According to Boltzmann equation in PET-MAD, on a structure that the potential relaxed and DFT didn't, CuPd₃O₄ (Pnnm, no. 58) (temperature: 300) has an average phonon thermal conductivity at room temperature from Boltzmann transport with an ML potential of 35.31 W/m·K, a BTE-calculated κ_latt in the direction of easiest heat flow at room temperature (ML interatomic potential) of 38.92 W/m·K, a MLIP-BTE phonon thermal conductivity at room temperature, minimised over all directions of 32.58 W/m·K, a lattice thermal conductivity anisotropy ratio κ_max/κ_min at room temperature (BTE, machine-learned potential) of 1.19, a Tr(κ_L)/3 of the isotope-pure crystal at room temperature from the phonon Boltzmann equation with an ML interatomic potential of 37.53 W/m·K and an average phonon broadening relative to mode frequency at room temperature from the BTE with a machine-learning force field of 0.65 %. At the Boltzmann equation in PET-MAD, on a structure that the potential relaxed and DFT didn't level, BaCu₆O₄ (Pnc2, no. 30) (temperature: 300) shows an average phonon thermal conductivity at room temperature from Boltzmann transport with an ML potential of 0.68 W/m·K, a BTE-calculated κ_latt in the direction of easiest heat flow at room temperature (ML interatomic potential) of 0.70 W/m·K, a MLIP-BTE phonon thermal conductivity at room temperature, minimised over all directions of 0.66 W/m·K, a lattice thermal conductivity anisotropy ratio κ_max/κ_min at room temperature (BTE, machine-learned potential) of 1.06, a Tr(κ_L)/3 of the isotope-pure crystal at room temperature from the phonon Boltzmann equation with an ML interatomic potential of 0.68 W/m·K and an average phonon broadening relative to mode frequency at room temperature from the BTE with a machine-learning force field of 3.98 %.